Simulation summary

At the GGA-PBEsol level, CaAuNiGe2 (I-4m2) shows a cell volume V (10 atoms) of 180.8 Å³ and a volume per atom of 18.08 Å³.
According to GGA-PBEsol, Rb2CuBi (Cmcm) has a volume of the conventional unit cell (16 atoms) of 587.2 Å³.
According to r²SCAN, Cd3Zn5S6Se2 (P3m1) has a unit cell volume (16 atoms) of 359.1 Å³.
According to PBE+U, GdCoGa4 (Cmcm) has a unit-cell volume of 419.5 Å³, a number of formula units Z of 4 and a volume per atom of 17.48 Å³.
At the r²SCAN level, Ni3GaB2 (C2/m) shows a unit cell volume (24 atoms) of 222.5 Å³ and a volume per atom of 9.270 Å³.
According to rVV10, K2CuNbS4 (Fddd) has a cell volume V (64 atoms) of 1658 Å³ and a volume per atom of 25.91 Å³.
At the revPBE+D3 level, scheelite-type PbMoO4 (remark: D3 may have made this false) shows a unit-cell volume (24 atoms) of 366.0 Å³.
At the GGA-PBEsol level, Fe4Ni3PtSi16 (P4/mmm) shows a cell volume of 313.4 Å³, a number of formula units Z of 1 and a volume per atom of 13.06 Å³.
At the r²SCAN level, HfMnZn2 (R-3m) shows a conventional cell volume (hexagonal axes) of 1132 Å³, a number of formula units Z of 18 and a volume per atom of 15.72 Å³.
At the rSCAN level, CsLiZnTe2 (I-4m2) shows a unit cell volume (10 atoms) of 317.0 Å³.
According to LDA, TiMnRhPb (F-43m) has a unit cell volume (16 atoms) of 239.2 Å³ and a volume per atom of 14.95 Å³.
According to HSE, Sc3Ir2Cu (P4/mmm) has a volume of the conventional unit cell of 101.1 Å³, a number of atoms in the cell of 6 and a volume per atom of 16.86 Å³.